Formula  Space group  Case  Theory  Remark  Result  lab value
8-MnP4  C2/c  Mo on Mn's site  the study of a defect (r2SCAN, along one configuration coordinate)  -  defect emission linewidth (FWHM) at room temperature 0.14 eV  -
ordered La3PTe1.5S0.5  C2/m, #12  -  r2SCAN+rVV10  -  DOS at E_F with SOC 0.41 per eV per atom  -
cinnabar-type cadmium telluride  -  shear strain of +3.6% between the [11-20] and [0001] directions  DFT (LDA)  -  median energy of optical excitations 3.180 eV; strain energy per atom 2.511 meV atom⁻¹; shear component of the stress tensor 0.750 GPa  -
CuSbS  Pnma  -  DFT-r2SCAN  -  DOS at E_F with SOC 0.016 per eV per atom  -
Ag2CdTiS2Se2  Fmm2, #42  -  SevenNet-l3i5 (machine-learned potential)  -  bulk modulus B_0 50 GPa  -
Ru13Sn3  Pm-3m, #221  -  AM05  -  magnetic moment 0.40 μ_B/atom  -
HfCuAl5  P4/mmm, #123  -  DFT-r2SCAN  -  interband imaginary permittivity ε″ at 0.5 eV 38; interband imaginary permittivity ε″ at 0.75 eV 35; interband imaginary permittivity ε″ at 1 eV 37; interband imaginary permittivity ε″ at 1.25 eV 26; interband imaginary permittivity ε″ at 1.5 eV 22; interband imaginary permittivity ε″ at 2 eV 21  -
perovskite calcium stannate  -  -  DFT-r2SCAN  -  Frohlich mass (hole) 3.8 mₑ; Fröhlich effective mass for electrons 0.42 mₑ  -
Ca2Rh5GaB2  P4/mbm  -  DFT-r2SCAN  -  interband imaginary permittivity ε″ at 0.5 eV 72; interband imaginary permittivity ε″ at 0.75 eV 35; interband imaginary permittivity ε″ at 1 eV 26; interband imaginary permittivity ε″ at 1.25 eV 17; interband imaginary permittivity ε″ at 1.5 eV 14; interband imaginary permittivity ε″ at 2 eV 16  -
CaAg2F12  P-4m2, #115  -  r2SCAN+rVV10  -  electric field gradient V_zz at Ag -4.06 ×10²¹ V/m²; asymmetry parameter η of the Ag EFG tensor 0.40; electric field gradient V_zz at Ca -0.45 ×10²¹ V/m²; asymmetry parameter η of the Ca EFG tensor 0.00; Ca quadrupolar coupling magnitude 0.443 MHz; position of the highest-frequency peak in the calcium NQR spectrum 0.095 MHz  -
alpha-boron oxide  P3121, #152  (10-11) surface  r2SCAN+rVV10  -  surface energy γ 0.56 J/m^2  B2O3 (phase not stated): mean surface energy = 0.096 J/m² (solid)
LaRu2As2  I4/mmm  -  PET-OMAD-S (machine-learned potential)  -  volume per atom 18.3 A^3/atom  -
ZnAc2O4  I4/mmm  +0.5% biaxial strain in the (001) plane  HSE06+BSE  -  binding energy of the lowest Q = 0 exciton 0.363 eV; BSE refractive index at 589 nm 2.103  -
Sc2PtSi2  P4/mbm  -  DFT-r2SCAN  -  ħω_p (intraband, unscreened) 2.22 eV; lowest of the three principal unscreened plasma energies 2.00 eV; lowest plasmon energy 17.63 eV; fraction of incident sunlight absorbed by an opaque specimen 53 %; daylight transmission at 10 nm thickness 25 %; spectral extent of optical hyperbolicity 0.00 eV  -
Mg3ZrFe8  R3m, #160  -  DFT-r2SCAN  -  mean Bader atomic volume of magnesium 5.9 Å³; mean Bader atomic volume of zirconium 15.3 Å³; mean Bader atomic volume of iron 17.6 Å³  -
c-BN(001) with a LaB6 overlayer  -  -  r2SCAN with HSE06 band edges  this method failed its lab check  electron injection barrier 2.24 eV; hole injection barrier 3.55 eV  -
LaAl12O19  P63mc, #186  -  DFT-r2SCAN  -  E_form -3.26 eV per atom  -
CaYNi2In4  Amm2, #38  -  DFT-r2SCAN  -  volume per atom 20.9 A^3/atom  -
chromium nitride  P-6m2, #187  -  DFT-r2SCAN  -  peak center of the strongest Raman line 549 1/cm  -
Tm4B3C4  P-1  -  DFT-r2SCAN  -  shear modulus μ 56 GPa; Young's modulus E 149 GPa  -
marcasite iron ditelluride  Pnnm, #58  -  r2SCAN+D4  -  length of lattice vector a 5.225 Å; lattice parameter b 6.222 Å; c-axis length 3.864 Å  a = 5.26 Å (ε, oP6, on the paper's own axes)
SrMoO2N  P4/mmm  -  DFT-r2SCAN  -  elastic constant C11 381 GPa; elastic constant C12 118 GPa; elastic constant C13 111 GPa; elastic constant C33 476 GPa; elastic constant C44 108 GPa; elastic constant C66 100 GPa  -
ordered Al0.5Ga1.5O3  R3, #146  -  DFT (LDA)  -  direction-averaged hole mass m_h (harmonic mean) 1.439 mₑ  -
YCo2Si  Cmcm  -  r2SCAN+DMFT at 600 K with a fixed double counting, paramagnetic  -  DMFT gap in the paramagnetic phase 0.0 eV; DMFT mass enhancement 1/Z 1.36; linear specific-heat coefficient γ (DMFT, per f.u.) 7.9 mJ/(mol K²); largest instantaneous local magnetic moment along one axis from DMFT 1.41 μ_B; maximum persistent local moment μ_loc (one Cartesian component, paramagnetic DMFT) 0.25 μ_B  -
Cs16Ag8In7BrCl48  I4/mmm, #139  -  HSEsol  -  E_form -1.48 eV per atom  -
C5H8ClN5O6  P-1, #2  -  r2SCAN+rVV10  -  shortest H–N bond length 1.01 Å; shortest C–H bond length 1.08 Å; shortest C–O bond length 1.24 Å; shortest C–N bond length 1.32 Å; shortest O–Cl bond length 1.43 Å  -
Li4UO5  I4/m, #87  lithium interstitial (Li_{i}), at the defect's most favorable μ limit  r2SCAN with HSE06 band edges  -  defect formation energy at the valence band maximum (q = +1) -1.90 eV; defect formation energy at the valence band maximum (q = 0) 1.00 eV  -
C15H13N5O2  Pc, #7  -  r2SCAN+rVV10  -  2p orbital population per N atom (occupied states) 3.3; barycentre of the filled part of the N 2p band referenced to the valence band edge E_v -5.46 eV  -
TlGaF6  R-3, #148  (0001) in-plane biaxial strain of -1.5%  GLLB-SC  doubtful  direction-averaged hole mass m_h (harmonic mean) 2.567 mₑ  -
LiNd6O4(BO3)3F2  C2/c, #15  -  DFT-HSE06  4f levels left out  computed electronic band gap 5.99 eV  -
amorphous Ta–Ba–O (20.7 at.% Ta, 13.8 at.% Ba and 65.5 at.% O)  -  -  r2SCAN+rVV10  a learned potential made the glass  harmonic phonon specific heat at 500 K 0.334 J/g·K; harmonic phonon specific heat at 600 K 0.345 J/g·K  -
ordered In3.5Ga0.5Bi  C2/c, #15  -  r2SCAN+rVV10  -  mean Bader atomic volume of indium 26.1 Å³; mean Bader atomic volume of gallium 21.2 Å³; mean Bader atomic volume of bismuth 34.0 Å³  -